Calculated properties

BaCa2Hg4 (space group Immm); DFT-r2SCAN; unit-cell volume: 416.0 Å³; number of atoms in the cell: 14
Co<sub>4</sub>Ni<sub>3</sub>Ga (space group I4/mmm); PET-OMat-S (machine-learned potential); unit-cell volume: 179.1 Å³; number of formula units Z: 2
Na<sub>2</sub>FCl (space group R-3m); DFT-PBE; unit-cell volume (hexagonal axes): 217.0 Å³; number of atoms in the cell: 12
MgF2·2H2O (space group C2/m); r2SCAN+rVV10; unit-cell volume: 143.8 Å³; number of atoms in the cell: 18